At the r²SCAN+U level, NaV4O8 [Cm, #8] shows a formation energy of -2.4 eV per atom.
At the r2SCAN level, Ca2ZnP2 [Cmc2_1, #36] shows a largest Pockels coefficient of 1.10 pm/V, a largest n3r of 26.0 pm/V and a largest n3r over the permittivity along the field of 1.62 pm/V.
According to r2SCAN, CsRbAu2 [Fm-3m] has a formation energy of -0.3 eV per atom.
At the r²SCAN with HSE06 band edges level, a neodymium dopant on a silver site in Ag6Mo10O33 [P-1, #2] (site multiplicity 2, Wyckoff letter i, coordinates 0.16, 0.48, 0.21) (remark: further charges may be stable; 4f levels left out) shows a transition level above valence band (+2/+1) of 2.12 eV and a transition level below conduction band (+2/+1) of 0.99 eV.
At the r2SCAN level, Zn2Ga4Al3 [P3m1] shows a permittivity at 633 nm (ε1) of -59 and a permittivity at 633 nm (ε2) of 12.
At the r2SCAN level, YbHg3 [P6_3/mmc, #194] shows a permittivity at 633 nm (ε1) of -9.5 and a permittivity at 633 nm (ε2) of 17.
At the r²SCAN + spin-orbit coupling level, Mn6C2N [P-31m, #162] shows a magnetic anisotropy constant of 0.92 MJ/m³, a magnetic anisotropy energy of 0.088 meV per magnetic atom, a magnetic anisotropy field of 1.2 T, a magnetic hardness parameter of 0.55, a bound on the energy product of 768 kJ/m³ and a spin magnetisation of 1.97 T.
According to r2SCAN, LiReO4 (lithium rhenate(VII)) [F-43m, #216] has a shear modulus of 6 GPa and a Young's modulus of 17 GPa.
According to r2SCAN, Y3Pd2Au [P2_1/m, #11] has a width of hyperbolic range of 0.00 eV and a mean interband ε2 from 800 to 2500 nm of 38.
According to r²SCAN with HSE06 band edges, a tin dopant on a zirconium site in monoclinic zirconium(IV) oxide (optimal growth conditions for forming the defect) (remark: further charges may be stable) has a formation energy with Fermi level at valence band top (charge 0) of 0.65 eV, a formation energy with Fermi level at valence band top (charge -1) of 5.23 eV and a formation energy with Fermi level at valence band top (charge -2) of 9.41 eV.
According to r²SCAN+rVV10, BiSn2S4 [R-3m, #166] has a plasma frequency of 2.78 eV, a rms Fermi velocity of 3.47 ×10⁵ m/s, a resistivity times mean free path of 23.3 ×10⁻¹⁶ Ω m², a lowest plasma frequency of 2.63 eV, a highest plasma frequency of 3.05 eV and a resistivity times mean free path along best axis of 19.4 ×10⁻¹⁶ Ω m².
At the r2SCAN level, Co migration by the interstitial mechanism in HfZrO4 (ordered ferroelectric, charge 0, unpaired electrons: 1) (remark: this method missed its lab check) shows a migration barrier (along [1 0 0]) of 1.64 eV.
At the HSE06 level, a (10-11)-oriented surface of TiNb3O6 [R-3, #148] (O termination above O and Nb, from the bulk band edges) shows a surface electron affinity of 3.6 eV.
At the r²SCAN shifted to the HSE06 gap level, Li2AgF6 [P42/mnm] shows a computed onset above band gap of 0.35 eV, an onset of direct absorption at 10 per μm of 2.50 eV, a direct absorption at 589 nm of 0.00 per μm and an efficiency of an ideal solar cell 0.5 μm thick by direct absorption of 9.3 %.
According to r²SCAN+rVV10 with HSE06 band edges, Fm-3m RbF(100) on R-3m KNdS2(10-14) (remark: 4f levels left out) has a valence offset (film less substrate) of -4.13 eV and a conduction offset (film less substrate) of 0.53 eV.
According to r2SCAN, Gd2W4O15 [P-1] has an electrons per atom (filled shells, O 2p) of 4.8 and a band centre from the valence band top (filled shells, O 2p) of -2.08 eV.